1. Li3TlTiS4 (lithium thallium titanium sulfide) (space group No. 215), Mg_Li, in the growth that favours it most: r2SCAN+rVV10 with HSE06 band edges defect formation energy of the +1 charge state for EF at the valence band edge -1.40 eV, defect formation energy of the 0 charge state for EF at the valence band edge 1.38 eV, defect formation energy of the -1 charge state for EF at the valence band edge 5.62 eV
2. GaAs (gallium arsenide), nearest-neighbor O_As–V_As pair: DFT-r2SCAN (remark: the host may rearrange around O_As–v_As(0); O_As–v_As can rearrange into a lower defect) metastable (+/0) donor level above the valence band 0.15 eV, metastable (0/-) acceptor level above the valence band 1.00 eV